Computed values

| Crystal | Symmetry | Case | measured | Functional | Remark | Result |
|---|---|---|---|---|---|---|
| Zn3PdY3 | Imm2 | - | - | r2SCAN | - | normalized volume derivative of the magnetic moment, (V/M)(dM/dV) -1.16; B 68.0 GPa |
| Ga2Fe6N | P4/mmm | - | - | r2SCAN | - | magnetic polarization J 0.62 T; Fermi-level spin polarization 11 % |
| TiHf2N | Cmmm | - | - | r2SCAN | - | density 10.61 g/cm^3; avg. NN distance rNN 2.177 Å; a 4.568 Å; length of lattice vector b 9.172 Å; c 3.129 Å; mean distance between the titanium site and the 2 closest atoms 2.284 Å |
| SnOs2Ti | Fm-3m | - | - | HISS | - | lowest zone-center optical phonon frequency (negative if imaginary) 193.5 cm^-1 |
| dinickel orthosilicate (Ni2SiO4) | Fd-3m | - | - | r2SCAN+U shifted to the HSE06 gap | - | photon energy at which the direct absorption coefficient reaches 10 μm⁻¹ 5.56 eV; α_dir(589 nm) 0.00 per μm; theoretical maximum power conversion efficiency of a 0.5 μm thick solar cell from direct absorption 0.0 % |
| amorphous Hf0.5Sc0.5O1.27N0.32 on GaN | - | - | - | r2SCAN with hybrid band edges | a learned potential made the glass; this method failed a lab check: barrier for electrons | conduction band offset (barrier for electrons) 1.14 eV |
| TiLiI4 | P2/m | - | - | r2SCAN+U+rVV10 shifted to the HSE06 gap | - | calculated absorption threshold measured from the band-gap energy 0.15 eV; photon energy at which the direct absorption coefficient reaches 10 μm⁻¹ 2.76 eV; α_dir(589 nm) 0.00 per μm; theoretical maximum power conversion efficiency of a 0.5 μm thick solar cell from direct absorption 11.1 % |
| Al2Ga2Ag3 | C2/m | - | - | r2SCAN | - | average net Bader charge per Ag atom -0.75 e; average net Bader charge per Ga atom 0.01 e; average net Bader charge per Al atom 1.11 e |
| CdMgSr2As2Te(01-15) | R3m | - | - | r2SCAN+rVV10 | - | specific surface energy 0.54 J/m^2 |
| In2AlP2Sb | P3m1 | - | - | vdW-DF-cx | - | electronic density of states near the Fermi level (within about 0.2 eV) 0.049 states/eV per atom |
| CaSi3 | I4/mmm | - | - | r2SCAN | - | density of states at the Fermi level 0.28 per eV per atom |
| Mn2ScYGe2C | Cm | - | - | r2SCAN | - | Y 4d PDOS at EF (states/eV/Y atom) 0.36; Sc 3d PDOS at EF (states/eV/Sc atom) 0.46; Mn 3d PDOS at EF (states/eV/Mn atom) 0.64; Ge 4s PDOS at EF (states/eV/Ge atom) 0.018; Ge 4p PDOS at EF (states/eV/Ge atom) 0.22; C 2p PDOS at EF (states/eV/C atom) 0.074 |
| GaPd8Si2 | C2/m | - | - | r2SCAN | - | ρλ product along the least favorable axis 15.3 ×10⁻¹⁶ Ω m² |
| PbCa4S5 | C2/m | - | - | r2SCAN shifted to the HSE06 gap | - | long-wavelength refractive index 2.32; ε∞ 5.40; optical constant n at 589 nm 2.44; birefringence in the long-wavelength limit 0.017; birefringence value (Δn) at λ = 589 nm 0.020; Abbe number 16 |
| Y2CrS4 | Pca21 | (010) surface, ending in S (out of YCrS3) over YCrS2 (out of YCrS3) and Y | - | r2SCAN | - | atom-projected moment m of the Cr atoms closest to the surface 3.32 μB |
| CoTi3N | Cmcm | - | - | r2SCAN | - | average net Bader charge per Ti atom 1.29 e; average net Bader charge per Co atom -2.00 e; average net Bader charge per N atom -1.87 e |
| CaGeF6 | R-3m | - | - | PBEsol | without LO-TO splitting | highest Γ-point phonon frequency 629 cm^-1 |
| ZrWC2 | P-6 | - | - | MS-PBEl | - | electronic density of states near the Fermi level (within about 0.4 eV) 0.495 states/eV per atom |
| Ni2CoAc | R-3m | - | - | r2SCAN | - | largest site-resolved magnetic moment 1.99 μB; magnetic polarization J 0.00 T; absolute value of the spin polarization at EF 0.00 %; energy advantage of parallel spin alignment over the best alternative arrangement -23.8 meV per magnetic atom |
| AlCrSi | Fdd2 | - | - | r2SCAN | - | Re εr at 633 nm wavelength 9.7; dielectric loss factor ε″ at 633 nm wavelength 16 |
| beta-SnS | Cmcm | - | SnS (Pnma): cohesive energy 682 kJ/mol (heats of formation); SnS (orthorhombic, Pnma): density 5.08 g/cm³ | r2SCAN+rVV10 | - | density 5.25 g/cm^3; energy relative to competing phases 23 meV/atom; cohesive energy Ec 3.77 eV per atom |
| Al2ScF9(0001) | P-3m1 | terminated by half a plane of F over Al, from the bulk band edges | - | r2SCAN | - | VBM depth below vacuum 11.69 eV |
| face-centered cubic platinum(001) | - | 9.8 Å thick | - | r2SCAN | - | electronic density of states near the Fermi level (within about 0.2 eV) 1.680 states/eV per atom |
| CuYOSe | P4/nmm | electron carriers | - | r2SCAN + SOC | - | maximum power factor divided by relaxation time at 300 K with a Seebeck coefficient magnitude of at least 100 μV/K 2.2 ×10¹⁰ W/(m K² s); maximum power factor divided by relaxation time at 600 K with a Seebeck coefficient magnitude of at least 100 μV/K 6.0 ×10¹⁰ W/(m K² s) |